Simulation summary

At the PET-MAD-S 1.6 (machine-learned potential) level, the Rh-Cu-Zn-Ga compound Rh₄CuZnGa₂ [P4/mmm] (P4/mmm chemical order, 67% hetero-pairs) shows a relative energy taking the P4/mmm atomic ordering with 100% unlike-species pairs as zero of 30.62 meV per atom.